Calculated properties

## cubic Be3FeO4 (P-43m, cubic)
r2SCAN+U results
enthalpy of formation: -2.44 eV/atom

## orthorhombic Ti4Ag3Au5 (Imm2, orthorhombic)
r2SCAN results
enthalpy of formation: -0.23 eV/atom

## LiScIn2I6 (R3)
r2SCAN+rVV10 results
enthalpy of formation: -1.01 eV/atom

## tetragonal CrPt2Al (P4/mmm, tetragonal)
PET-OMat-S (machine-learned potential) results
enthalpy of formation: -0.61 eV/atom

## rhombohedral Y4Ag2InGa (R-3m, rhombohedral)
HSE06 results
remark: doubtful: it includes the strain energy of another functional's geometry
enthalpy of formation: -0.54 eV/atom

## hexagonal La4InO3 (P63/mmc, hexagonal)
r2SCAN results
enthalpy of formation: -2.36 eV/atom

## trigonal BaRuFeSe6 (P312, trigonal)
PBEsol results
enthalpy of formation: -0.51 eV/atom

## Sc2HfN (Immm)
PET-OMat-S (machine-learned potential) results
enthalpy of formation: -0.93 eV/atom

## tetragonal SrPtGa2Si (I4mm, tetragonal)
LDA results
remark: doubtful: it includes the strain energy of another functional's geometry
enthalpy of formation: -0.71 eV/atom

## cubic MgTi6In (Fm-3m, cubic)
PBEsol results
enthalpy of formation: 0.00 eV/atom

## orthorhombic Zr2Co3Ge4 (Cmce, orthorhombic)
r2SCAN results
enthalpy of formation: -0.47 eV/atom

## rhombohedral Cd2Ga2O5 (R3m, rhombohedral)
PBEsol results
enthalpy of formation: -1.41 eV/atom

## tetragonal TiCuP2 (P4/nmm, tetragonal)
r2SCAN results
enthalpy of formation: -0.66 eV/atom

## monoclinic Cu2MnSnSe2S2 (C2, monoclinic)
r2SCAN results
enthalpy of formation: -0.55 eV/atom

## Li2MgSi (F-43m)
r2SCAN results
enthalpy of formation: -0.26 eV/atom

## Y2Si2S7 (C2/m)
PBEsol results
enthalpy of formation: -1.19 eV/atom

## tetragonal SrCaAl (P4/nmm, tetragonal)
r2SCAN+D3(BJ) results
enthalpy of formation: -0.10 eV/atom

## Th5GeSb4 (I4/m)
r2SCAN+rVV10 results
enthalpy of formation: -1.06 eV/atom

## rhombohedral AgSc2AsTe2 (R-3m, rhombohedral)
r2SCAN+rVV10 results
enthalpy of formation: -1.13 eV/atom

## orthorhombic SrPtIn (Pnma, orthorhombic)
r2SCAN results
enthalpy of formation: -0.88 eV/atom

## IrNi3B2 (C2/m)
r2SCAN+rVV10 results
enthalpy of formation: -0.22 eV/atom

## HfTi2Fe3Al6 (Imm2)
vdW-DF-cx results
remark: doubtful: it includes the strain energy of another functional's geometry
enthalpy of formation: -0.35 eV/atom

## monoclinic Y3Mg2Zn2 (C2/m, monoclinic)
r2SCAN results
enthalpy of formation: -0.22 eV/atom

## trigonal WMo3Se2S6 (P3m1, trigonal)
r2SCAN+rVV10 results
enthalpy of formation: -0.90 eV/atom

## monoclinic PaTe3 (P21/m, monoclinic)
vdW-DF3-opt2 results
enthalpy of formation: -0.74 eV/atom

## tetragonal Pd7InBi2P2 (I4/mmm, tetragonal)
r2SCAN results
enthalpy of formation: -0.42 eV/atom

## trigonal InGaNBi (P3m1, trigonal)
PET-OMAD-S (machine-learned potential) results
enthalpy of formation: 0.14 eV/atom

## Rb2Si3B2O10 (Fdd2)
r2SCAN results
enthalpy of formation: -2.81 eV/atom

## benitoite-type BaSi4O9
PBEsol results
enthalpy of formation: -2.97 eV/atom

## C3H5N5O2 (C2/c)
r2SCAN+rVV10 results
enthalpy of formation: -0.27 eV/atom

## W5Mo (C2/m)
PET-OMAD-S (machine-learned potential) results
enthalpy of formation: 0.00 eV/atom

## hexagonal FeCuSi (P63/mmc, hexagonal)
PET-OMat-S (machine-learned potential) results
remark: not the ground state
enthalpy of formation: -0.08 eV/atom